Computed values

Crystal & Symmetry & Functional & Unit cell volume (Z = 2) [Å³] \\
\hline
BAl$_2$As$_2$Sb & Pm & GGA-PBEsol & 254.5 \\